Calculated properties

Within DFT (r2SCAN), Ca16Si17N34 in F-43m is found to have a saturation magnetisation μ_0M_s of 0.019 T and a DOS spin polarization at E$_F$ of -69 %. Within r2SCAN+U, LaCu2NiFe4O12 in Immm is found to have a largest atomic magnetic moment of 3.90 μB, a saturation magnetisation μ_0M_s of 0.00 T and an energy of the lowest non-ferromagnetic order relative to the ferromagnetic state of -133 meV per magnetic atom. Within r2SCAN+U, bismuth nickel manganese oxide (Bi$_3$NiMn$_2$O$_9$) in #15 is found to have a total DOS at the Fermi energy calculated with SOC of 0.07 per eV per atom. C$_8$H$_{12}$CuN$_6$O$_8$ in #14 was studied in r2SCAN+rVV10 shifted to the HSE06 gap, where its direct absorption onset at α = 1 μm⁻¹ equals 4.40 eV, its computed absorption onset energy minus bandgap equals 0.03 eV, its direct absorption onset at α = 10 μm⁻¹ equals 5.59 eV, its absorption coefficient at 589 nm from direct transitions equals 0.00 per μm and its ideal solar conversion efficiency of a 0.5 micron thick PV cell without phonon-assisted absorption equals 0.0 %. Within DFT (r2SCAN), lithium phosphide (Li$_4$P$_3$) in #62 is found to have a reflectivity for light of wavelength 450 nm of 25 %, a reflectivity for light of wavelength 550 nm of 20 %, a reflectivity for light of wavelength 633 nm of 29 % and a reflectivity for light of wavelength 650 nm of 30 %. calcium indium nitride (CaIn$_2$N$_2$) in #166 was studied in DFT (r2SCAN), where its bulk-to-shear modulus ratio equals 3.00, its longitudinal wave velocity equals 4.89 km/s, its S-wave velocity V$_S$ equals 2.35 km/s, its average sound velocity equals 2.64 km/s, its Debye temp. equals 314 K and its minimal lattice thermal conductivity (k$_{min}$) equals 0.85 W/m-K. the La-Ag-Ga compound La$_4$AgGa$_{12}$ in #229 was studied in DFT (r2SCAN), where its σ$_{abs}$/V for a small spherical nanoparticle in water at λ = 400–700 nm equals 13 μm²/μm³ and its σ$_{abs}$/V for a small spherical nanoparticle in water at λ = 700–1350 nm equals 3.6 μm²/μm³. Within r2SCAN+rVV10, the In-Sn-Bi compound In$_{12}$Sn$_2$Bi$_7$ in #174 is found to have a bare plasma frequency ω$_{pl}$ of 4.37 eV, an RMS Fermi velocity of 6.86 ×10⁵ m/s, a ρ$_0$ × λ of 19.8 ×10⁻¹⁶ Ω m², an ω$_p$,min of 3.51 eV, a largest intraband plasma frequency of 5.73 eV and a ρλ along the most favorable axis of 11.9 ×10⁻¹⁶ Ω m². AgGeTeO$_6$ in #15 (T = 300 K) was studied in DFT (r2SCAN), where its κ$_L$ ∥ a (within one 100 nm grain) equals 7.8 W/m-K, its lattice thermal conductivity along the b axis within a single 100 nm grain equals 7.9 W/m-K and its c-axis lattice thermal conductivity of a single 100 nm grain equals 2.8 W/m-K. Within full matrix elements in PBEsol, on HSE06's bands, barium hafnium nitride (BaHfN$_2$) in #129 is found to have a full-matrix-element electron mobility of 84 cm²/(V s) and a hole mobility calculated with full matrix elements of 39 cm²/(V s). Within HSEsol, a (001)-oriented slab of zirconium arsenide (Zr$_3$As$_2$) (thickness: approx. 10 Å) is found to have a computed bandgap of 0.00 eV. the W-Ir compound WIr$_2$ in #63 was studied in DFT (r2SCAN), where its real part of the dielectric constant at a wavelength of 633 nm equals 12 and its Im(ε) at 633 nm equals 31. Within DFT (r2SCAN), Co–Fe–Hf amorphous alloy (56 at.% Co, 30 at.% Fe and 14 at.% Hf) (remark: a learned potential made the glass) is found to have a mass density (ρ) of 9.836 g/cm3, an average atomic coordination of 12.615, a mean bond distance of 2.620 angstrom and an energy of formation ΔE$_f$ of -0.026 eV/atom. NbO$_2$F (niobium dioxyfluoride) in #9 (T = 300 K) was studied in DFT (r2SCAN), where its κ$_L$ ∥ a (within one 100 nm grain) equals 2.9 W/m-K, its lattice thermal conductivity along the b axis within a single 100 nm grain equals 2.9 W/m-K and its c-axis lattice thermal conductivity of a single 100 nm grain equals 3.6 W/m-K. Within PET-MAD-S 1.6 (machine-learned potential), Ta3InB in Pm-3m is found to have a Voigt–Reuss–Hill shear modulus of 56.15 GPa, a VRH-averaged elastic modulus E of 153.3 GPa, an elastic stiffness c11 of 330.3 GPa, an elastic stiffness c12 of 119.8 GPa, an elastic stiffness c44 of 35.84 GPa and a ν (Hill average) of 0.365. amorphous In93Sn7 oxide was studied in r2SCAN with HSE06's shift (remark: a learned potential made the glass), where its n at 633 nm equals 2.160. Within DFT (r2SCAN), barium zinc aluminum germanide (Ba$_2$Zn$_3$Al$_4$Ge) in #115 is found to have an ε$_2$^inter(0.5 eV) of 83, an ε$_2$^inter(0.75 eV) of 50, an ε$_2$^inter(1 eV) of 27, an ε$_2$^inter(1.25 eV) of 17, an ε$_2$^inter(1.5 eV) of 19 and an ε$_2$^inter(2 eV) of 22. Within DFT (r2SCAN), the La-Cu-Au-Al compound LaCuAu$_4$Al$_2$ in #166 is found to have a CIELAB lightness L* of 86, an a* value of -2, a b* value of 14 and a CIELAB chroma C* of 14. Mg5Pd6Pt in Immm was studied in DFT (r2SCAN), where its Pd 4d PDOS at E$_F$ (states/eV/Pd atom) equals 0.13 and its Pt 5d PDOS at E$_F$ (states/eV/Pt atom) equals 0.42. CoNi3Cu2 in P2/m was studied in EAM (force field), where its lowest zone-center optical phonon frequency (negative if imaginary) equals 114.4 cm⁻¹. Hole transport in β-tantalum oxynitride in #14 was studied in r2SCAN + spin-orbit coupling, where its S (600 K, doping 1e+18 cm⁻³) equals 784 μV/K, its S (600 K, doping 1e+19 cm⁻³) equals 586 μV/K, its S (600 K, doping 1e+20 cm⁻³) equals 389 μV/K and its S (600 K, doping 1e+21 cm⁻³) equals 207 μV/K. palladium telluride (Pd$_9$Te) in #65 was studied in DFT (r2SCAN) (remark: the magnetic order is undecided), where its largest atomic magnetic moment equals 0.24 μB, its saturation magnetisation μ_0M_s equals 0.00 T, its abs(P(E$_F$)) equals 0.00 % and its energy of the lowest non-ferromagnetic order relative to the ferromagnetic state equals 0.0 meV per magnetic atom. Within r2SCAN+rVV10, potassium yttrium plutonium selenide (K$_4$Y$_3$PuSe$_8$) in #166 is found to have an electron effective mass m$_n$* (density of states) of 9.1 m0, an effective density of states in the conduction band at 300 K of 6.9e+20 per cm³, a gap to the next-higher conduction band in the same spin channel of 0.01 eV, an opposite-spin CB edge relative to the overall CB minimum of 0.55 eV, a hole DOS mass m$_{dh}$ of 15 m0 and a valence band effective density of states N$_v$ at 300 K of 1.5e+21 per cm³. Ag$_2$SiTe$_3$ in #14 was studied in r2SCAN+rVV10, where its Si–Te nearest-neighbor distance equals 2.48 angstrom and its Ag–Te nearest-neighbor distance equals 2.78 angstrom. Within r2SCAN with HSE06 band edges, Li at the Hg position in copper mercury indium sulfide (Cu$_2$HgIn$_2$S$_5$) in #8 (in the growth environment that most promotes this defect) is found to have a formation energy with the Fermi level at midgap of 0.18 eV. AlB2-type ScB2 in P6/mmm (-1.6% biaxial strain in the (0001) plane) was studied in DFT-LDA, where its lowest zone-center optical phonon frequency (negative if imaginary) equals 439.1 cm⁻¹. Within HSE06 + spin-orbit coupling, CsCl-type IrAl is found to have an undoped Seebeck coefficient at 300 K of -3 μV/K, an undoped Seebeck coefficient at 600 K of -6 μV/K and an undoped Seebeck coefficient at 900 K of -8 μV/K. Within DFT (r2SCAN), hafnium indium carbide (Hf$_3$InC) in #63 is found to have a total DOS at the Fermi energy calculated with SOC of 0.51 per eV per atom. The (331) surface plane of Cd-Zn compound Cd$_2$Zn in #225 was studied in DFT (r2SCAN), where its electron work function equals 4.06 eV. Within DFT (r2SCAN), Pb at the In position (site 5 of 7) in In$_7$P$_6$Sb in #8 (site fraction 1/21) is found to have an energy of substitution of 1.39 eV. the V-W-Mo compound V$_2$W$_2$Mo$_3$ in #12 was studied in DFT (r2SCAN), where its spectral width of the indefinite-permittivity range equals 0.00 eV and its average interband contribution to Im(ε) in the 800–2500 nm range equals 40. Electron transport in ordered Cd$_{0.75}$Zn$_{0.25}$Te in #121 was studied in HSE06 + spin-orbit coupling, where its S (900 K, doping 1e+18 cm⁻³) equals -355 μV/K and its S (900 K, doping 1e+19 cm⁻³) equals -174 μV/K.